First-principles data

Formula	Symmetry	Theory	Remark	Result
C6H13NO3	P-1	r2SCAN+rVV10	-	cell volume V (Z = 2) 362.0 Å³
hexagonal ordered CdSe0.5Te0.5	#187	PBEsol	-	unit cell volume (4 atoms) 99.04 Å³
tetragonal Ag2SrO4	#88	r²SCAN	-	unit-cell volume 385.0 Å³; number of formula units Z 4; volume per atom 13.75 Å³
cubic AgTb32Po31	#221	r2SCAN+rVV10	-	unit cell volume 2004 Å³; number of formula units Z 1; volume per atom 31.31 Å³
calcite-type ZnCO3	-	PBEsol	-	unit cell volume (hexagonal axes, Z = 6) 279.4 Å³
trigonal Cs3Sb2Br9	#164	r2SCAN+D4	-	cell volume (14 atoms) 527.0 Å³
tetragonal ZrHfCSi	#123	AM05	-	volume of the unit cell 62.58 Å³; number of atoms in the cell 4
β-SrCN2	R-3m	rVV10	-	unit-cell volume (hexagonal axes, Z = 3) 207.0 Å³
monoclinic Zr2NiCu2F14	#12	PBE+U	-	conventional cell volume 529.3 Å³; number of atoms in the cell 38
orthorhombic Ga7Zn5Ca	#44	r²SCAN	-	volume of the unit cell (Z = 2) 444.6 Å³
cubic Rh3Nb	#221	vdW-DF3-opt2	-	unit cell volume (4 atoms) 57.88 Å³
orthorhombic ZnErCsSe3	#63	r2SCAN+D4	-	cell volume V (Z = 4) 709.0 Å³
tetragonal InAgCa2	#123	LDA	-	volume of the conventional unit cell 97.84 Å³; number of formula units Z 1; volume per atom 24.46 Å³
Co4Pt3Ni3	P3m1	HSE06	doubtful: the cell isn't fully relaxed	unit cell volume (Z = 1) 131.9 Å³
K4PtNiH4	P4/mmm	PBE	-	unit-cell volume (10 atoms) 206.7 Å³
cubic Ca3SrO4	#215	PBEsol	-	unit-cell volume 146.2 Å³; number of formula units Z 1
cubic Nb2TiMg	#225	r²SCAN	-	volume of the unit cell 292.6 Å³; number of atoms in the cell 16; volume per atom 18.29 Å³
hexagonal V2CAs	#194	vdW-DF2	-	unit cell volume 102.6 Å³; number of atoms in the cell 8; volume per atom 12.83 Å³
hexagonal Al6Ba5	#187	PBEsol	-	unit cell volume (11 atoms) 340.0 Å³; volume per atom 30.91 Å³
orthorhombic FeScC	#65	r²SCAN	-	unit cell volume (12 atoms) 153.1 Å³; volume per atom 12.76 Å³
hexagonal perovskite WCr2Ba3O9	-	r²SCAN	-	unit cell volume 394.5 Å³; number of atoms in the cell 30
orthorhombic SnKH	#40	AM05	-	unit-cell volume (12 atoms) 334.0 Å³; volume per atom 27.83 Å³
monoclinic Rb2TeSOF4	#8	r²SCAN	-	unit cell volume (Z = 2) 363.3 Å³
delafossite CuInO2	R-3m	PBEsol	-	unit cell volume (hexagonal axes) 163.6 Å³; number of atoms in the cell 12